Computed values

## ScRh6As4 (#187)
r2SCAN results
interband ε2 (3 eV): 16
interband ε2 (5 eV): 8.8